PET-OMat-S (machine-learned potential) run on RuCu (space group No. 187) finished: volume of the conventional unit cell = 26.13 Å³, number of atoms in the cell = 2, volume per atom = 13.06 Å³